Calculated properties

At the r2SCAN level, Mn6Ga2Ge (space group C2/m) shows a unit-cell volume (Z = 4) of 505.4 Å³ and a volume per atom of 14.04 Å³.